Calculated properties

When a-Hf0.9Ti0.1O2 in contact with SiGe3 is calculated with r2SCAN with hybrid band edges (remark: a learned potential made the glass; this method failed its lab check), the conduction-band offset ΔE_c (barrier for electrons) is 2.162 eV and the valence-band offset ΔE_v (barrier for holes) is 2.843 eV.

We ran r2SCAN+rVV10 with HSE06 band edges on kesterite Cu2ZnSnS4 (100) covered by orthorhombic NiGe (001) (remark: this method failed a lab check: a barrier's change between two metals on one substrate) and found that its electron injection barrier is 0.56 eV and its hole injection barrier is 0.77 eV.

When a-La0.9Si0.1O1.55 in contact with GaN is calculated with r2SCAN with hybrid band edges (remark: a learned potential made the glass; this method failed a lab check: barrier for electrons), the conduction-band offset ΔE_c (barrier for electrons) is 2.07 eV.

When a-Si0.8Ta0.2O2.1 in contact with 4H-SiC is calculated with r2SCAN with hybrid band edges (remark: a learned potential made the glass; this method failed a lab check: barrier for electrons), the conduction-band offset ΔE_c (barrier for electrons) is 1.922 eV.

We ran r2SCAN with HSE06 band edges on Gd on AlP(001) (remark: this method failed a lab check: a barrier's change between two contacts on one III–V crystal; this method failed a lab check: a barrier's change between two nitrides or other such compounds on Si or Ge; 4f levels left out) and found that its electron injection barrier is 0.257 eV and its hole injection barrier is 2.00 eV.

We ran r2SCAN+rVV10 with HSE06 band edges on rhombohedral KSmS2 (10-14) covered by NaCl-type ThGe (100) (remark: this method failed a lab check: a barrier's change between two metals on one substrate; 4f levels left out) and found that its electron injection barrier is 0.73 eV and its hole injection barrier is 2.36 eV.

In experiments on Tm on GaAs, the Schottky barrier for electrons is 0.72 eV (film, 1e+16 carriers per cm³, MOCVD-grown GaAs, metal deposited in UHV, I-V). When Tm on GaAs(001) is calculated with r2SCAN with HSE06 band edges (remark: this method failed a lab check: a barrier's change between two contacts on one III–V crystal; this method failed a lab check: a barrier's change between two nitrides or other such compounds on Si or Ge; 4f levels left out), the electron injection barrier is 0.06 eV and the hole injection barrier is 1.17 eV.

When orthorhombic Sr3Sn2O7 (100) covered by cubic VN (100) is calculated with r2SCAN+rVV10 with HSE06 band edges (remark: this method failed a lab check: a barrier's change between two metals on one substrate), the electron injection barrier is 0.37 eV and the hole injection barrier is 3.76 eV.

We ran r2SCAN+rVV10 with HSE06 band edges on P63/mmc Nd(0001) on I41/a CaZnF4(112) (remark: this method failed a lab check: a barrier's change between two metals on one substrate; 4f levels left out) and found that its electron injection barrier is 0.440 eV and its hole injection barrier is 7.38 eV.

When orthorhombic MgB4 (100) covered by hexagonal TaB2 (10-11) is calculated with r2SCAN+rVV10 with HSE06 band edges (remark: this method failed a lab check: a barrier's change between two metals on one substrate), the electron injection barrier is 0.984 eV and the hole injection barrier is -0.310 eV.

We ran r2SCAN+rVV10 with HSE06 band edges on Bi (0001) bonded to CaO (001) and found that its electron injection barrier is 3.82 eV.

When Ni (111) bonded to LaScO3 (001) is calculated with r2SCAN+rVV10 with HSE06 band edges, the electron injection barrier is 2.50 eV.